potassium copper tin telluride (K2Cu2SnTe4) (Fmm2) was studied in r2SCAN+rVV10, where its conventional cell volume (Z = 4) equals 1042 Å³. Within DFT (PBEsol), IrCo2 intermetallic (P-6m2) (remark: not the ground state) is found to have a conventional cell volume of 71.35 Å³, a number of atoms in the cell of 6 and a volume per atom of 11.89 Å³. Within PW91, calcium strontium tin oxide (CaSrSn2O6) (P4/mmm) is found to have a conventional cell volume of 135.1 Å³, a number of atoms in the cell of 10 and a volume per atom of 13.51 Å³. Within r2SCAN meta-GGA, HT-TiPtGe (Pnma) is found to have a conventional cell volume (Z = 4) of 186.8 Å³. lithium tantalum selenide (LiTaSe2) (P-6m2) was studied in DFT (PBEsol), where its conventional cell volume equals 72.67 Å³ and its number of atoms in the cell equals 4. Al6PAs5 (C222) was studied in DFT (PBEsol), where its conventional cell volume equals 539.7 Å³, its number of formula units Z equals 2 and its volume per atom equals 22.49 Å³. Within r2SCAN meta-GGA, PtAu7In2 intermetallic (Amm2) is found to have a conventional cell volume of 357.6 Å³ and a number of atoms in the cell of 20. Within r2SCAN meta-GGA, Y6SbAs3P2 (C2/m) is found to have a conventional cell volume of 599.0 Å³ and a number of atoms in the cell of 24. Within PET-OMat-S (machine-learned potential), ScGaB2O6 (R-3) is found to have a conventional cell volume (hexagonal axes) of 287.9 Å³ and a number of formula units Z of 3. SrBeSbH (P3m1) was studied in r2SCAN-L, where its conventional cell volume (Z = 1) equals 76.27 Å³. Fe3Pd (Immm) was studied in DFT (PBEsol), where its conventional cell volume (8 atoms) equals 98.53 Å³ and its volume per atom equals 12.32 Å³. LaPt5 intermetallic (P6/mmm) was studied in r2SCAN meta-GGA, where its conventional cell volume (6 atoms) equals 112.2 Å³. Within r2SCAN meta-GGA, niobium tantalum vanadium carbide (NbTaV2C4) (C2/m) is found to have a conventional cell volume of 161.9 Å³ and a number of formula units Z of 2. Within PET-OMAD-S (machine-learned potential), Ga6PN5 (P31m) is found to have a conventional cell volume of 151.0 Å³ and a number of atoms in the cell of 12. Ti10Ge6C (P-31m) was studied in r2SCAN meta-GGA, where its conventional cell volume (17 atoms) equals 256.2 Å³ and its volume per atom equals 15.07 Å³. gold indium selenide (AuInSe2) (P-1) was studied in r2SCAN+rVV10, where its conventional cell volume equals 214.0 Å³ and its number of atoms in the cell equals 8. CsTlTaSI5 (Imm2) was studied in DFT-LDA, where its conventional cell volume equals 637.5 Å³ and its number of atoms in the cell equals 18. Within SevenNet-l3i5 (machine-learned potential), rocksalt barium oxide is found to have a conventional cell volume (8 atoms) of 176.7 Å³ and a volume per atom of 22.09 Å³. gadolinium lanthanum oxide (GdLa3O) (P4/mmm) was studied in r2SCAN meta-GGA, where its conventional cell volume (Z = 1) equals 141.4 Å³. potassium calcium magnesium hydride (K2CaMgH6) (Fm-3m) was studied in r2SCAN meta-GGA, where its conventional cell volume equals 597.6 Å³ and its number of atoms in the cell equals 40. Within r2SCAN meta-GGA, cesium holmium zinc telluride (CsHoZnTe3) (Cmcm) is found to have a conventional cell volume (Z = 4) of 877.9 Å³. Within HISS, Be3ZnS3Te (R3m) is found to have a conventional cell volume (hexagonal axes, Z = 3) of 418.3 Å³. Within r2SCAN meta-GGA, FrLiZnTeSe (C2221) is found to have a conventional cell volume of 597.0 Å³ and a number of atoms in the cell of 20. Hf2TiAu9 intermetallic (P-3m1) was studied in MACE-MPA-0 (machine-learned potential), where its conventional cell volume equals 220.3 Å³ and its number of atoms in the cell equals 12. tantalum pentoxide (Ta2O5) (Pmmn) was studied in MACE-MPA-0 (machine-learned potential), where its conventional cell volume (14 atoms) equals 198.8 Å³ and its volume per atom equals 14.20 Å³. Ge2SSe (Pmm2) was studied in DFT (PBEsol), where its conventional cell volume equals 82.79 Å³ and its number of atoms in the cell equals 4. Within DFT-LDA, Mg4Rh3Au intermetallic (Im-3m) is found to have a conventional cell volume of 234.9 Å³ and a number of atoms in the cell of 16. VW8Mo4 intermetallic (R-3m) was studied in r2SCAN meta-GGA, where its conventional cell volume (hexagonal axes) equals 608.9 Å³ and its number of formula units Z equals 3. Within HSE06 hybrid DFT, magnesium cadmium zinc telluride (Mg2CdZnTe4) (Pm) is found to have a conventional cell volume of 262.8 Å³ and a number of formula units Z of 1. Hf3Ta3Ir10 (P2/m) was studied in SevenNet-0 (machine-learned potential), where its conventional cell volume equals 257.9 Å³, its number of atoms in the cell equals 16 and its volume per atom equals 16.12 Å³. Within r2SCAN meta-GGA, Au3GeP7 (P21/m) is found to have a conventional cell volume of 409.6 Å³ and a number of atoms in the cell of 22. zirconium tungsten nitride (Zr3W3N4) (C2) was studied in MACE-MPA-0 (machine-learned potential), where its conventional cell volume equals 257.1 Å³ and its number of atoms in the cell equals 20.